Computed values

compound  symmetry  method  remark  energy difference ΔE with respect to the Pnma phase [meV per atom]
VNiSi  P-62m, #189  AM05  not the ground state; doubtful  39.54